Computed values

With r²SCAN with HSE06's shift, we obtain for melt-quenched amorphous Ge–As–Se (38 at.% Ge, 21 at.% As and 41 at.% Se) (remark: a learned potential made the glass) a refractive index at a wavelength of 1550 nm of 3.462.
Calculations on a vacant Ga site in CuGaTeSe (space group Cc) (growth conditions giving the lowest defect formation energy) with r²SCAN+rVV10 with HSE06 band edges (remark: further charges may be stable) yield a midgap formation energy of 1.22 eV.
With r²SCAN+rVV10, we obtain for the Hf$_{3}$Ge$_{2}$(100) [P4/mbm]/ZrO$_{2}$(001) [P4$_{2}$/nmc] interface a shortest nearest-neighbour distance across the interface of 1.99 Å and an interface dipole Δ of -0.12 eV.
Calculations on Rb2SiS3 (space group C2/m) (at 300 K) with r²SCAN+rVV10 yield a κ$_{lat}$ of 0.80 W/m-K, an isotopically pure κ$_{ph}$ of 0.81 W/m-K, a κ$_{ph}$ with boundary scattering for 100 nm grains of 0.71 W/m-K, a thermal diffusivity α (lattice only) of 0.63 mm²/s, an isochoric volumetric heat capacity of 1.28 MJ/(m³ K) and a mode-heat-capacity-weighted average anharmonic linewidth as a percentage of frequency of 5.4.
With r²SCAN, we obtain for Zr$_{5}$As$_{2}$Te$_{4}$ (space group C2/m) a D$_{calc}$ of 6.71 g/cm3, a decomposition energy (negative if stable) of 1 meV per atom, a crystal binding energy relative to isolated atoms of 5.11 eV per atom and a DOS at E$_{F}$ of 0.57 per eV per atom.
Calculations on Fm-3m HfN(100) on Pm-3m SrHg(100) with r²SCAN+rVV10 yield a work of separation of 1.60 J/m^2, a shortest nearest-neighbour distance across the interface of 2.85 Å and a work function difference (HfN minus SrHg) of -1.09 eV.
With r²SCAN+rVV10, we obtain for the TiAl(101) [P4/mmm]/Y$_{6}$WO$_{12}$(10$\bar{1}$1) [R$\bar{3}$] interface (remark: this method failed a lab check: work of separation) a work of separation of 2.33 J/m^2.
Calculations on K3Cr3TaSe8 (space group R-3m) with r²SCAN+rVV10 yield a formation energy of -1.07 eV per atom.
With r²SCAN, we obtain for Cr$_{2}$Ni$_{9}$Pd (space group P4/mmm) a saturation magnetization of 0.38 T and a spin polarization at E$_{F}$ of -38 %.
Calculations on Ac$_{2}$Ir$_{5}$B$_{4}$ (space group Fmmm) with r²SCAN yield an absorptive part ε$_{2}$ of the interband dielectric function averaged from 800 to 2500 nm of 18.
Calculations on Y$_{3}$MgIr$_{2}$ (space group P4/mmm) with r²SCAN yield a g(E$_{F}$) of 0.48 per eV per atom.
With r²SCAN, we obtain for Y$_{2}$ZrAg (space group P4/mmm) a C$_{11}$ of 111 GPa, a C$_{12}$ of 26.6 GPa, a C$_{13}$ of 52.9 GPa, a C$_{33}$ of 90.6 GPa, a C$_{44}$ of 44.7 GPa and a C$_{66}$ of 17.9 GPa.
Calculations on RaFe2(P2O7)2 (space group P-1) with r²SCAN+U yield a hole eff. mass (13° from [1$\bar{1}$0]) of 7.3 mₑ, a hole eff. mass (13° from [111]) of 14 mₑ and a hole eff. mass (12° from [11$\bar{1}$]) of 14 mₑ.
Calculations on Na2NiV2O4F6·2H2O (space group P21/c) with r²SCAN+U yield a formation energy of -2.20 eV per atom.
Calculations on C54-TiSi$_{2}$ (uniaxial [100] strain of +2.4%) with HSEsol (remark: without LO-TO splitting) yield a highest optical phonon frequency at Γ of 456 cm⁻¹.
Calculations on ordered Cs$_{0.5}$K$_{0.5}$Br (space group Fm$\bar{3}$m) with LAK yield a calculated minimum direct energy gap of 5.028 eV.
Calculations on In6AsO12 (space group R-3) with r²SCAN (remark: may be too low, without LO-TO splitting) yield a maximum phonon frequency of 670 cm⁻¹.
With r²SCAN, we obtain for W$_{5}$Mo$_{6}$Al (space group Immm) a W–Mo nearest-neighbor distance of 2.70 Å and a Mo–Al nearest-neighbor distance of 2.75 Å.
With PBEsol, we obtain for Cd$_{3}$Zn$_{3}$SSe$_{5}$ (space group Cm) a hole effective mass (harmonic mean over directions) of 0.233 mₑ.
With r²SCAN, we obtain for Ti$_{6}$Mn$_{5}$In (space group Immm) a plasma frequency of 3.62 eV, a Fermi velocity v$_{F}$ (rms) of 2.90 ×10⁵ m/s, a product of resistivity and mean free path of 13.2 ×10⁻¹⁶ Ω m², a ħω_p,min of 3.22 eV, a highest plasma frequency ω$_{p}$ in any direction of 3.97 eV and a ρλ product along the best axis of 12.2 ×10⁻¹⁶ Ω m².
With r²SCAN, we obtain for ScPd$_{2}$Ga$_{2}$Sn (space group P$\bar{3}$m1) a C$_{11}$ of 154 GPa, a C$_{12}$ of 94.8 GPa, a C$_{13}$ of 63.0 GPa, a C$_{33}$ of 124 GPa, a C$_{44}$ of 1.4 GPa and a C$_{14}$ of 2.2 GPa.
Calculations on hexagonal diamond Sn (space group P6$_{3}$/mmc) ((0001) plane strained biaxially by -1.5%, remaining dimensions unchanged) with GFN1-xTB (tight binding) yield an E(ε) − E(0) of 6.545 meV per atom and an average of the two in-plane principal stresses (tension taken as positive) of -2.113 GPa.
With r²SCAN, we obtain for L12 Ti$_{3}$Al a plasma frequency of 2.79 eV and a Fermi velocity v$_{F}$ (rms) of 2.26 ×10⁵ m/s.
Calculations on BaLaAsO (space group Pmc2$_{1}$) with r²SCAN+rVV10 yield an abs(C$_{Q}$) for La of 130 MHz, a La NQR frequency ν$_{NQR}$ (highest line) of 27.7 MHz, a main component V$_{zz}$ of the EFG tensor at As of 3.49 ×10²¹ V/m², a quadrupole asymmetry parameter for arsenic of 0.04, an abs(C$_{Q}$) for As of 26.3 MHz and an As NQR frequency ν$_{NQR}$ (highest line) of 13.1 MHz.
Calculations on TiSiGe (space group Amm2) (-0.75% biaxial strain in the (010) plane) with HISS yield an electronic density of states near the Fermi level (within about 0.2 eV) of 0.159 states/eV per atom, an E(ε) − E(0) of 1.544 meV per atom and an average of the two in-plane principal stresses (tension taken as positive) of -2.284 GPa.
With r²SCAN, we obtain for RaMg3Pb2 (space group C2/m) an occupation n_6s per Pb atom of 1.8, an occupied Pb 6s band center relative to the Fermi level of -8.85 eV, an occupation n_6p per Pb atom of 4.2 and an occupied Pb 6p band center relative to the Fermi level of -2.09 eV.
With r²SCAN, we obtain for Ba$_{3}$MnN$_{3}$ (space group P6$_{3}$/m) a % change in a per 1% change in cell volume of 0.49 and a percent change in lattice parameter c per 1% change in volume of 0.01.
Calculations on FeAuO$_{2}$ (space group P4$_{1}$2$_{1}$2) with r²SCAN+U yield a formation energy of -0.92 eV per atom.
With r²SCAN, we obtain for ordered NbGa$_{0.5}$Al$_{0.5}$ (space group P2$_{1}$/m) a ħω_p (intraband, unscreened) of 3.22 eV, a minimum unscreened plasma energy over polarizations of 2.97 eV, a lowest plasmon energy ħω_pl of 18.24 eV, a solar absorptivity of the opaque material of 45 %, a T$_{lum}$ (film thickness 10 nm) of 24 % and a width of the photon-energy range with hyperbolic dispersion of 0.00 eV.
With HSE06, we obtain for Sr$_{2}$CrF$_{6}$ (space group Cmce) a calculated band gap of 4.43 eV.
With r²SCAN, we obtain for a (10$\bar{1}$)-oriented surface of Magnéli phase V$_{5}$O$_{9}$ a work function of 4.90 eV.
With HSE06, we obtain for a vanadium-for-W substitution in a sheet of Ag$_{2}$WSe$_{4}$ (1 out of 4) an electron affinity (EA) of 5.68 eV.